Calculated properties

Fe4IrRhSi2 in P-4m2
functional: LDA
remark: doubtful
MAE per atom (> 0 for easy axis): -0.002 meV atom⁻¹
K$_{MCA}$ (> 0 for an easy axis): -0.026 MJ/m³

BaMn$_2$PBi in I4mm
functional: PBEsol
remark: not the ground state; doubtful
MAE per atom (> 0 for easy axis): 0.367 meV atom⁻¹
K$_{MCA}$ (> 0 for an easy axis): 2.773 MJ/m³